1. Ag2MgSnSe4 [I-42m]: r2SCAN+rVV10 number of electrons in occupied 4d states per Ag atom 9.8, silver 4d band centre (filled states only, valence band top at zero) -3.28 eV, number of electrons in occupied 5s states per Sn atom 1.3, tin 5s band centre (filled states only, valence band top at zero) -8.41 eV, number of electrons in occupied 5p states per Sn atom 2.0, number of electrons in occupied 4p states per Se atom 4.9